With r2SCAN, we obtain for C3 Hf5 V1 (#12) a highest magnetic moment on any atom of 0.77 μB, a magnetization of 0.00 T, an abs((N_↑ − N_↓)/(N_↑ + N_↓)) at EF of 0.00 % and a FM stabilisation energy against the most favourable competing order of -23 meV per magnetic atom.
Calculations on Al2 B2 Co3 (#65) with r2SCAN yield a highest magnetic moment on any atom of 0.84 μB, a magnetization of 0.39 T, an abs((N_↑ − N_↓)/(N_↑ + N_↓)) at EF of 5 % and a FM stabilisation energy against the most favourable competing order of 22 meV per magnetic atom.